Al3AgSr2 in Cm; r²SCAN; real part ε_1 of the complex permittivity for 633 nm light: 0.38; dielectric loss factor ε″ at 633 nm wavelength: 23